Calculated properties

Hf4Fe4Ge7 (I4/mmm); r2SCAN; unit cell volume 921.0 Å³; number of formula units Z 4
PdIn4 (P4/nbm); CHGNet 0.3.0 (machine-learned potential); unit cell volume (10 atoms) 244.2 Å³; volume per atom 24.42 Å³
Ba4PtPd (C2/m); optB88-vdW; unit cell volume (12 atoms) 540.2 Å³
MgCd3Se4 (C2/m); PET-MAD-S 1.6 (machine-learned potential); unit cell volume 357.6 Å³; number of formula units Z 2